DFT-HSE06 gives Cs3CmSb2O6 (P-3m1) a calculated smallest direct band-gap energy Eg,dir of 3.72 eV and a calculated electronic band gap Eg with SOC included of 3.30 eV.
DFT-r2SCAN gives Sc4AuSiN (Cmcm) a resistivity–mean free path product along the worst axis of 59.0 ×10⁻¹⁶ Ω m².